{"formula": "P in place of Ge at the interface of Y3Ge5(0001) on Ge(111)", "case": "1.2×10¹⁴ per cm²", "xc": "r2SCAN meta-GGA", "remark": "the Fermi level reaches a band edge; an idealized interface; this method failed its lab check", "electron Schottky barrier height shift, doped minus undoped [eV]": -0.05}